We ran r2SCAN on AuGa2LaPt (space group P4/nmm) and found that its unit cell volume (10 atoms) is 202.2 Å³. When As2CdGe (space group C2) is calculated with optB88-vdW, the unit cell volume is 216.6 Å³, the number of formula units Z is 2 and the volume per atom is 27.07 Å³. We ran HSE06 on wolframite-type MgO4W and found that its volume of the unit cell (12 atoms) is 131.1 Å³. We ran PBEsol on Hf2N2Se (space group P63/mmc) and found that its conventional cell volume is 145.6 Å³, its number of formula units Z is 2 and its volume per atom is 14.56 Å³.